First-principles data

Within PBEsol+SOC, MnIrCoSn (F4̄3m, No. 216) is found to have a magnetic moment of 5.00 μB per formula unit.
Within SCAN, FeSe (P63/mmc) (remark: other calculations of this phase find no net moment) is found to have a total spin moment of 2.50 μB per formula unit.
Ca3CoRhO6 (C2/c) was studied in r2SCAN+U, where its net magnetic moment equals 0.00 μB per formula unit.
Ni₂Pt₇ (P3̄1m, No. 162) was studied in r²SCAN, where its total spin moment equals 0.00 μB per formula unit.
Within r2SCAN+rVV10, K₂PbO₂F₂ (I4/mmm, No. 139) is found to have a total magnetic moment per formula unit of 0.00 μB.
La₃Fe₂B₂N₃ (I4/mmm, No. 139) was studied in r²SCAN, where its net magnetic moment equals 2.98 μB/formula unit.
CoNiAl (P3m1) was studied in LDA (remark: another spin order may be lower), where its total spin moment equals 1.59 μB per formula unit.
MnTi₃Cl₈ (P3̄m1, No. 164) was studied in r2SCAN+U+rVV10, where its magnetic moment equals 2.00 μB/formula unit.